Zn3MoN4 (Pmn21), temperature: 300, grain: 20, mass of: Mo, mass: 183.8 by Boltzmann equation in r²SCAN, with Mo's mass set to 183.8 => orientationally averaged lattice thermal conductivity κ_lat with boundary scattering in 20 nm grains and the mass of one element changed (r²SCAN-BTE, T = 300 K) 6.32 W/(m K)
Sc3AlO6 (R-3), temperature: 300, grain: 20, mass of: Al, mass: 69.7 by Boltzmann equation in r²SCAN, with Al's mass set to 69.7 => orientationally averaged lattice thermal conductivity κ_lat with boundary scattering in 20 nm grains and the mass of one element changed (r²SCAN-BTE, T = 300 K) 5.01 W/(m K)
Sc2SeS2 (Immm), temperature: 300, grain: 20, mass of: Sc, mass: 167.3 by Boltzmann equation in r²SCAN+rVV10, with Sc's mass set to 167.3 => orientationally averaged lattice thermal conductivity κ_lat with boundary scattering in 20 nm grains and the mass of one element changed (r²SCAN-BTE, T = 300 K) 2.14 W/(m K)